Compound, Space group, Theory, Remark, Result
In4B2As3Sb3, P3m1, r2SCAN+SOC, -, unit cell volume (12 atoms) 320.6 Å³
Li2BaSnTe4, I-42m, r2SCAN+rVV10, -, unit cell volume 531.4 Å³; number of atoms in the cell 16; volume per atom 33.21 Å³
ScZn2, P-3m1, r2SCAN+SOC, -, unit cell volume (6 atoms) 100.5 Å³
Rb2PtH6, Fm-3m, r2SCAN+rVV10, -, unit cell volume 595.1 Å³; number of atoms in the cell 36
Y2AgIn8, P4/mmm, r²SCAN, -, unit cell volume (Z = 1) 270.4 Å³; volume per atom 24.58 Å³
Cu2B2SSe3, P1, GGA-PBEsol, doubtful: it relaxed to a cell whose proportions differ from the given one's by over 8%, unit cell volume 252.7 Å³; number of formula units Z 2
Y2AuAg3, P4mm, vdW-DF-cx, -, unit cell volume (6 atoms) 123.0 Å³
Sc4GeO8, C2/m, DFT-LDA, -, unit cell volume (26 atoms) 297.0 Å³